Compound & Symmetry & Case & Theory & Remark & Result \\
\hline
Sr2InSbO6 & P21/c & - & r²SCAN & - & electrons per atom (filled shells, In 5s) 0.5; band centre from the valence band top (filled shells, In 5s) -5.27 eV; electrons per atom (filled shells, In 5p) 0.7; band centre from the valence band top (filled shells, In 5p) -3.16 eV; electrons per atom (filled shells, Sb 5s) 0.7; band centre from the valence band top (filled shells, Sb 5s) -7.49 eV \\
Mg$_{5}$PdAl & P4/mmm, No. 123 & Pd$_\text{Al}$[0], 56-atom cell, from the pure elements & LAK & doubtful: it includes the strain energy of another functional's geometry & formation energy -1.23 eV \\
Ag$_{2}$AlBO$_{4}$ & I$\bar{4}$, No. 82 & - & r²SCAN & - & shear modulus 46 GPa; Young's modulus 127 GPa \\
WMo & Cmmm, No. 65 & - & r²SCAN & - & plasma energy 7.9 eV; root mean square Fermi speed 0.91 ×10⁶ m/s; coupling weighted logarithmic mean phonon energy 21 meV; coupling weighted root mean square phonon energy 23 meV; lambda times mean square phonon energy 180 meV²; phonon energy below which half of lambda lies 22 meV \\
MnFe$_{14}$Al & Cmmm, No. 65 & - & r²SCAN & - & magnetic moment 2.27 μB per atom \\
SrPdGa$_{4}$ & Cmcm, No. 63 & - & r²SCAN & - & mean Bader charge (Sr) 1.31 e; mean Bader charge (Pd) -1.01 e; mean Bader charge (Ga) -0.07 e \\
Ba$_{2}$Zn$_{4}$InGa$_{3}$ & P$\bar{4}$m2, No. 115 & - & r²SCAN & - & states at the Fermi level per eV per atom of its element (Ba 5d) 0.63; states at the Fermi level per eV per atom of its element (Zn 3d) 0.014; states at the Fermi level per eV per atom of its element (In 5s) 0.061; states at the Fermi level per eV per atom of its element (In 5p) 0.46; states at the Fermi level per eV per atom of its element (Ga 4s) 0.042; states at the Fermi level per eV per atom of its element (Ga 4p) 0.62 \\
Ta2NiSi2 & Immm & - & SevenNet-0 (machine-learned potential) & - & lowest optical phonon at the zone centre (negative if imaginary) 47.19 cm⁻¹ \\